GGA-PBEsol gives Cl1 O2 Ta1 in P4/mmm a cell volume of 73.70 Å³ and a number of atoms in the cell of 4.
SevenNet-0+D3(BJ) (machine-learned potential) gives Al2 P1 Sb1 in Ima2 a cell volume of 767.7 Å³, a number of atoms in the cell of 32 and a volume per atom of 23.99 Å³.
r²SCAN gives Al3 Ru2 Zn1 in P4/mmm a cell volume (6 atoms) of 81.89 Å³.
PET-OMAD-S (machine-learned potential) predicts that Cu1 Hf5 Te2 Ti1 in Amm2 has a cell volume of 356.0 Å³ and a number of atoms in the cell of 18.
MACE-MPA-0+D3(BJ) (machine-learned potential) predicts that Hf1 O9 Sn1 Sr3 Ti1 in Amm2 has a cell volume of 395.2 Å³ and a number of atoms in the cell of 30.
PET-OMat-S (machine-learned potential) predicts that TlSe-type TlInTe2 has a cell volume (Z = 4) of 558.4 Å³.
PBE+D3 predicts that Ce1 O3 Sr1 in P3m1 has a cell volume of 77.03 Å³, a number of atoms in the cell of 5 and a volume per atom of 15.41 Å³.
r²SCAN-L predicts that MgCdSe2 in Cm has a cell volume of 440.2 Å³ and a number of atoms in the cell of 16.
r²SCAN predicts that Gd1 Ni4 P2 in P4_2/mnm has a cell volume of 180.0 Å³ and a number of atoms in the cell of 14.
GGA-PBE predicts that δ-WN has a cell volume of 20.75 Å³ and a number of atoms in the cell of 2.
MACE-MPA-0 (machine-learned potential) predicts that Co1 Fe1 Hf1 Ni1 in Pmm2 has a cell volume (4 atoms) of 55.38 Å³.
r²SCAN predicts that La6CoRh2Pt in R3 has a cell volume (hexagonal axes) of 878.7 Å³ and a number of formula units Z of 3.
PET-OMAD-S (machine-learned potential) predicts that Cd1 Mg3 S3 Se1 in R3m has a cell volume (hexagonal axes) of 573.7 Å³ and a number of formula units Z of 3.
GGA-PBEsol predicts that Ca1 Nb1 P1 in P4/nmm has a cell volume (6 atoms) of 117.7 Å³ and a volume per atom of 19.61 Å³.
WC gives K2 Li1 Na1 Te4 Zn2 in C222 a cell volume (20 atoms) of 571.1 Å³.
r²SCAN+rVV10 predicts that CaGaSnH in P3m1 has a cell volume (Z = 1) of 79.88 Å³.
r²SCAN gives Ni1 S6 Ti3 in R-3 a cell volume (hexagonal axes, 30 atoms) of 507.5 Å³.
HSE gives Pb3 Te7 Zn4 in Cm a cell volume of 998.0 Å³, a number of atoms in the cell of 28 and a volume per atom of 35.64 Å³.
r²SCAN predicts that TiNb2Ge2 in P4/mbm has a cell volume (10 atoms) of 164.0 Å³.
rVV10 gives C12H4P2Se2 in P-1 a cell volume (40 atoms) of 561.9 Å³.
GGA-PBE predicts that Ge1 Ni1 Pd1 Si1 in Pm has a cell volume (Z = 2) of 116.9 Å³.
r²SCAN+rVV10 predicts that O3 Rb1 in P2_1 has a cell volume of 129.5 Å³ and a number of atoms in the cell of 8.
LDA predicts that Mg1 Sn5 in R32 has a cell volume (hexagonal axes, 18 atoms) of 448.9 Å³ and a volume per atom of 24.94 Å³.
MACE-MPA-0 (machine-learned potential) predicts that As3 Ga5 In2 N4 in Cm has a cell volume of 485.0 Å³ and a number of atoms in the cell of 28.
GGA-PBEsol gives CaBi2NbO6 in R3 a cell volume (hexagonal axes, Z = 3) of 423.2 Å³.
r²SCAN gives LiSrAlF6 in P-31c a cell volume of 228.2 Å³ and a number of atoms in the cell of 18.
HISS predicts that CaNiSi2 in P63/mmc has a cell volume (Z = 2) of 138.0 Å³.
GGA-PBE predicts that Ge1 O4 Zr1 in P4/nbm has a cell volume (Z = 2) of 127.2 Å³ and a volume per atom of 10.60 Å³.
r²SCAN+rVV10 gives Al2Hf3N6 in R-3m a cell volume (hexagonal axes, Z = 3) of 368.6 Å³ and a volume per atom of 11.17 Å³.
GGA-PBE gives F1 Li1 a cell volume of 68.31 Å³ and a number of formula units Z of 4.
PET-MAD-S 1.6 (machine-learned potential) gives orthorhombic OsB2 a cell volume of 55.24 Å³ and a number of atoms in the cell of 6.
GGA-PBEsol gives Ga1 N4 Sc1 Y2 in R3m a cell volume (hexagonal axes) of 294.5 Å³ and a number of atoms in the cell of 24.